First-principles data

* C1 Hf1 Mg1 Nb1 (space group P2/m): OFR2 cell volume (8 atoms) 133.2 Å³
* Ba2 O6 Ta1 Tl1 (space group Fm-3m): SCAN unit cell volume (40 atoms) 596.9 Å³, volume per atom 14.92 Å³
* Zn5C2Te (space group P-62m): PBE+D3 unit cell volume 131.7 Å³, number of atoms in the cell 8, volume per atom 16.46 Å³
* BaMnO2 (space group P3121): r2SCAN+U volume of the conventional unit cell (12 atoms) 210.2 Å³